First-principles data

[r2SCAN, harmonic] orthorhombic BaLa2O4 [Pnma, No. 62], element: Ba: band-edge frequency ratio f_upper/f_lower of the first phononic bandgap calculated with r2SCAN (1 if no gap exists) = 1.1, zero-point energy (r2SCAN) = 41.6 meV atom⁻¹, vib. entropy (298 K, r2SCAN) = 203.7 J/(mol K), mean vibration frequency of barium atoms with the r²SCAN meta-GGA = 97 cm^-1, average force constant of the Ba atoms from the r2SCAN meta-GGA = 92 N/m, single-axis r.m.s. atomic displacement √⟨u²⟩ of Ba at T = 0 K (r2SCAN meta-GGA) = 0.0386 Å